| formula | space group | system | method | result |
|---|---|---|---|---|
| high-temperature hexagonal BaAl2O4 | - | - | PBEsol | lowest ω_opt(Γ) (< 0 if imaginary) 39.69 1/cm |
| SrCaNI | P-3m1 | - | PBEsol | lowest ω_opt(Γ) (< 0 if imaginary) 49.00 1/cm; one-third of the trace of the high-frequency dielectric tensor 5.809; mean long-wavelength refractive index 2.410; birefringence Δn (ne − no) 0.012 |
| Ni2SiO4 | Fd-3m | +0.8% biaxial strain in the (110) plane | r²SCAN | lowest ω_opt(Γ) (< 0 if imaginary) 163.8 1/cm |
| Pt2CuAl | P4/mmm | - | optPBE-vdW | lowest ω_opt(Γ) (< 0 if imaginary) 83.88 1/cm |
| K2Li2Cd2Se3S | C2 | - | PBEsol | lowest ω_opt(Γ) (< 0 if imaginary) 48.09 1/cm; one-third of the trace of the high-frequency dielectric tensor 5.199; mean long-wavelength refractive index 2.280 |
| HgZn4Te5 | R3m | +1.5% uniaxial strain along [1-100] | Stillinger-Weber (force field) | lowest ω_opt(Γ) (< 0 if imaginary) 26.73 1/cm |
| In3Al2P3As2 | R3m | - | HSE06 | lowest ω_opt(Γ) (< 0 if imaginary) 40.57 1/cm |
| NbAs2 | C2/m | +3% biaxial strain in the (100) plane | PET-OMat-S (machine-learned potential) | lowest ω_opt(Γ) (< 0 if imaginary) 111.0 1/cm |